| formula | symmetry | method | vib. entropy (50 K) [J/(mol K)] | vib. entropy (100 K) [J/(mol K)] | vib. entropy (200 K) [J/(mol K)] | vib. entropy (298 K) [J/(mol K)] | vib. entropy (600 K) [J/(mol K)] | vib. entropy (1000 K) [J/(mol K)] | measured |
|---|---|---|---|---|---|---|---|---|---|
| trigonal PtPdBaO6 | P312 | r2SCAN | 22.5 | 61.2 | 133.2 | 194.4 | 329.4 | 439.2 | - |
| MgZn7Se8 | F-43m | r2SCAN | 74 | 208 | 424 | 571 | 842 | 1043 | - |
| tetragonal CrInMgO4 | P4122 | r²SCAN+U | 4.9 | 21.7 | 69.3 | 114.8 | 217.7 | 302.4 | - |
| monoclinic ErNaCl4 | P2/c | r²SCAN+rVV10 | 35.4 | 90.0 | 172.2 | 227.4 | 328.8 | 405.0 | - |
| triclinic Mo3FeS4 | P-1 | r2SCAN | 12.8 | 48.8 | 131.2 | 196.8 | 327.2 | 426.4 | - |
| rhombohedral CsIO3 | R3m | r2SCAN | 29.5 | 69.0 | 125.0 | 163.5 | 241.0 | 302.5 | CsIO3 (phase not stated): standard entropy 167 J/(mol K) (298 K) |
| rhombohedral LuRbS2 | R-3m | r²SCAN+rVV10 | 18.4 | 51.6 | 105.2 | 141.6 | 208.8 | 259.2 | - |
| CsCdBr3 | P63/mmc | r²SCAN+rVV10 | 63.0 | 129.0 | 209.0 | 257.5 | 344.0 | 407.5 | - |